DFT results

* Ti₅PdSb₂ (I4/mcm): SevenNet-l3i5 (machine-learned potential) volume of the unit cell (Z = 4) 582.1 Å³
* Cu₅InTe₄ (P1): r²SCAN+rVV10 volume of the unit cell (70 atoms) 1625 Å³
* BaLa₂ZnO₅ (I4/mcm): r²SCAN+D3(BJ)-ATM volume of the unit cell 548.1 Å³, number of formula units Z 4
* RbYS₂ (R3̄m): PBEsol volume of the unit cell (hexagonal axes) 317.0 Å³, number of atoms in the cell 12
* La₃Pt₃Bi₄ (I4̄3d): r²SCAN+rVV10 volume of the unit cell (40 atoms) 1052 Å³
* NaLaZr₂O₆ (Fm3̄m): PBEsol volume of the unit cell (40 atoms) 554.4 Å³, volume per atom 13.86 Å³
* Ti₂Fe₄InAs (R3̄m): MACE-MPA-0 (machine-learned potential) volume of the unit cell (hexagonal axes) 314.0 Å³, number of atoms in the cell 24
* Pt6ZnAl (P4/mmm): PBEsol volume of the unit cell 116.2 Å³, number of atoms in the cell 8